{"formula": "Zr2NiZnGe2", "sg": "Immm", "xc": "PET-MAD-S 1.6 (machine-learned potential)", "cell volume [Å³]": 196.6, "number of formula units Z": 2}
{"formula": "AuIn2Mg2PdZr2", "sg": "P-4m2", "xc": "PET-OMat-S (machine-learned potential)", "unit cell volume (8 atoms) [Å³]": 161.1}
{"formula": "Co3Ir2Si10", "sg": "C2/m", "xc": "MACE-MPA-0 (machine-learned potential)", "unit cell volume (Z = 2) [Å³]": 420.3}
{"formula": "NiRh2Zn3", "sg": "P4/mmm", "xc": "r2SCAN", "unit-cell volume [Å³]": 76.38, "number of formula units Z": 1}
{"formula": "NW2", "sg": "R-3m", "xc": "PBE", "volume of the unit cell (hexagonal axes) [Å³]": 110.5, "number of atoms in the cell": 9, "volume per atom [Å³]": 12.28}
{"formula": "CaNRhSi", "sg": "P4/nmm", "xc": "r2SCAN", "cell volume [Å³]": 125.1, "number of formula units Z": 2}
{"formula": "Au2Ga2MgSr", "sg": "P-3m1", "xc": "r2SCAN", "volume of the unit cell [Å³]": 128.4, "number of formula units Z": 1, "volume per atom [Å³]": 21.40}
{"formula": "AsCa3Na3Sb2", "sg": "P-62m", "xc": "r2SCAN+D4+SOC", "unit cell volume (Z = 1) [Å³]": 244.3}
{"formula": "L21 GeMnNi2", "xc": "PBE", "cell volume V (16 atoms) [Å³]": 196.1}
{"formula": "MgZnZr", "sg": "P4/nmm", "xc": "r2SCAN", "unit cell volume (Z = 2) [Å³]": 117.0}
{"formula": "MoN2V", "sg": "P312", "xc": "TPSS", "volume of the conventional unit cell (Z = 3) [Å³]": 112.6}
{"formula": "Ag2ZnHfTe4", "sg": "I-42m", "xc": "SCAN0", "cell volume V (Z = 2) [Å³]": 503.4}
{"formula": "Ru5Ti", "sg": "P-62m", "xc": "PET-OMAD-S (machine-learned potential)", "cell volume V [Å³]": 81.44, "number of formula units Z": 1, "volume per atom [Å³]": 13.57}
{"formula": "O6Pb2SnTi", "sg": "Amm2", "xc": "LDA+U", "unit cell volume [Å³]": 257.9, "number of atoms in the cell": 20}
{"formula": "ilmenite-type LiNbO3", "xc": "revPBE", "unit cell volume (hexagonal axes) [Å³]": 355.9, "number of formula units Z": 6}
{"formula": "CoFe7Ni6", "sg": "P4/mmm", "xc": "PBEsol", "unit cell volume (Z = 1) [Å³]": 150.1}